Calculated properties

When amorphous SiO<sub>2</sub>/largely crystalline HfO<sub>2</sub> with a mixed oxide layer of 75% Ti and 25% Pr is calculated with DFT (r2SCAN) (remark: a learned potential made the glass), the ΔV<sub>T</sub> is -0.144 V, the change in thickness on adding the layer is 2.545 Å and the energy per cation with respect to the bulk crystalline oxide is -0.035 eV. We ran r2SCAN+rVV10 on Sc3HfBi4 in Cmmm and found that its shear elastic modulus is 40.7 GPa, its Young's modulus is 103 GPa, its Poisson ratio (ν) is 0.26, its density is 9.02 g/cm3, its B is 72.3 GPa and its universal elastic anisotropy index is 1.3. We ran PET-OMat-S (machine-learned potential) on PdPt<sub>3</sub>Si<sub>2</sub> in No. 8 (remark: doubtful) and found that its wavenumber of the lowest-lying optical phonon at the Brillouin zone centre (negative if imaginary) is 93.53 cm-1. We ran DFT-PBEsol on NbMn<sub>2</sub>CuO<sub>6</sub> in No. 146 and found that its formation energy from the elements is -1.78 eV/atom. When MnPd7 in Cmmm is calculated with DFT (r2SCAN), the theoretical band gap E<sub>g</sub> is 0.00 eV. We ran hybrid DFT (HSE06) on TaHfSeTeS<sub>2</sub> in No. 6 (remark: doubtful: it includes the strain energy of another functional's geometry) and found that its ΔE<sub>mix</sub> vs. Pm HfTaSeTe<sub>3</sub> and Pm HfTaSeS<sub>3</sub> is 21.71 meV atom⁻¹. We ran r2SCAN + SOC on holes in the valence band of Zn<sub>3</sub>Rb<sub>2</sub>S<sub>4</sub> in No. 72 and found that its S at carrier concentration 1e+18 cm⁻³ and T = 300 K is 706 μV K⁻¹, its S at carrier concentration 1e+19 cm⁻³ and T = 300 K is 508 μV K⁻¹, its S at carrier concentration 1e+20 cm⁻³ and T = 300 K is 315 μV K⁻¹ and its S at carrier concentration 1e+21 cm⁻³ and T = 300 K is 137 μV K⁻¹. We ran DFT (r2SCAN) on AlCu<sub>3</sub> in No. 139 and found that its DOS at E<sub>F</sub> is 0.30 per eV per atom. When UMgF<sub>5</sub> in No. 15 is calculated with r2SCAN+U, the average Bader volume per Mg atom is 4.5 Å³, the average Bader volume per U atom is 20.2 Å³ and the average Bader volume per F atom is 16.8 Å³. When NbAsO<sub>4</sub> in No. 33 is calculated with DFT (r2SCAN), the bulk modulus is 66 GPa. We ran DFT (r2SCAN) on AgIr<sub>4</sub>La<sub>2</sub>Ge<sub>3</sub> in No. 115 and found that its orbital-resolved DOS at E<sub>F</sub> for La 5d (eV⁻¹ per La atom) is 0.51, its orbital-resolved DOS at E<sub>F</sub> for La 4f (eV⁻¹ per La atom) is 0.084, its orbital-resolved DOS at E<sub>F</sub> for Ir 5d (eV⁻¹ per Ir atom) is 0.43, its orbital-resolved DOS at E<sub>F</sub> for Ag 4d (eV⁻¹ per Ag atom) is 0.094, its orbital-resolved DOS at E<sub>F</sub> for Ge 4s (eV⁻¹ per Ge atom) is 0.059 and its orbital-resolved DOS at E<sub>F</sub> for Ge 4p (eV⁻¹ per Ge atom) is 0.35. When Sn<sub>8</sub>PdCu in No. 21 is calculated with DFT (r2SCAN), the density is 7.734 g/cm3, the mean nearest-neighbour distance is 2.780 Å, the unit-cell parameter a is 6.384 Å, the b-axis lattice constant is 11.78 Å, the lattice constant c is 6.394 Å and the average distance from the Pd site to its 8 nearest neighbors is 2.807 Å.